Computed values

ReNCl4 (I4); r2SCAN+rVV10 shifted to the HSE06 gap; refractive index at 589 nm (E ⊥ c): 4.54; nc(589 nm): 2.47
MoLi2Br6 (R-3); r2SCAN+U+rVV10 shifted to the HSE06 gap; refractive index at 589 nm (E ⊥ c): 1.95; nc(589 nm): 2.08
xenotime YPO4 (I41/amd); r2SCAN shifted to the HSE06 gap; refractive index at 589 nm (E ⊥ c): 1.72; nc(589 nm): 1.79; vs measured: refractive index 1.721 (xenotime, at 589 nm, in the basal plane, natural mineral), refractive index 1.816 (xenotime, at 589 nm, along c, natural mineral)
Nd3O7P (C2/m); r2SCAN shifted to the HSE06 gap; b-axis refractive index at 589 nm: 1.81; index of refraction at 589 nm along a principal axis tilted 37° from a: 1.86; refractive index (589 nm, 19° from c): 1.87
Hg2CuSrF8 (P-1); r2SCAN shifted to the HSE06 gap; refractive index for 589 nm light polarised at an angle of 38° to the b-axis: 1.61; refractive index (589 nm, 36° from c): 1.64; index of refraction at 589 nm along a principal axis tilted 30° from a: 1.65
Rb2MnZr2Se6 (C2/m); r2SCAN+rVV10 shifted to the HSE06 gap; refractive index n for 589 nm light polarised normal to (001): 2.54; index of refraction at 589 nm along a principal axis tilted 23° from a: 3.44; refractive index for 589 nm light polarised at an angle of 23° to the b-axis: 3.70
Ba4SiBr4 (C2/m); r2SCAN+rVV10 shifted to the HSE06 gap; refractive index (589 nm, 31° from c): 2.43; b-axis refractive index at 589 nm: 2.11; index of refraction at 589 nm along a principal axis tilted 12° from a: 2.38
Ta2MgN4 (Cmcm); r2SCAN shifted to the HSE06 gap; a-axis refractive index at 589 nm: 3.93; b-axis refractive index at 589 nm: 3.59; nc(589 nm): 3.30
C14H12Cl2O2 (P-1); r2SCAN+rVV10 shifted to the HSE06 gap; index of refraction at 589 nm along a principal axis tilted 39° from a: 1.57; refractive index (589 nm, 22° from c): 2.04; refractive index for 589 nm light polarised at an angle of 26° to the b-axis: 2.24
USbS4 (C2/m); r2SCAN+rVV10 shifted to the HSE06 gap; refractive index along a* (λ = 589 nm): 2.74; b-axis refractive index at 589 nm: 3.47; nc(589 nm): 3.78
Ca3NaSbO6 (R-3c); r2SCAN shifted to the HSE06 gap; refractive index at 589 nm (E ⊥ c): 1.84; nc(589 nm): 1.82
PaLiNS (R-3m); r2SCAN shifted to the HSE06 gap; refractive index at 589 nm (E ⊥ c): 2.22; nc(589 nm): 2.26
Rb3Sr2SbO6 (C2/m); r2SCAN shifted to the HSE06 gap; refractive index n for 589 nm light polarised normal to (001): 1.80; a-axis refractive index at 589 nm: 1.81; b-axis refractive index at 589 nm: 1.82
NaCs2As (P63/mmc); r2SCAN+rVV10 shifted to the HSE06 gap; refractive index at 589 nm (E ⊥ c): 3.39; nc(589 nm): 3.42
SeS (P212121); r2SCAN+rVV10 shifted to the HSE06 gap; a-axis refractive index at 589 nm: 3.07; b-axis refractive index at 589 nm: 2.94; nc(589 nm): 2.69
KNaTeO4 (P21/m); r2SCAN shifted to the HSE06 gap; b-axis refractive index at 589 nm: 1.63; nc(589 nm): 1.64; refractive index along a* (λ = 589 nm): 1.68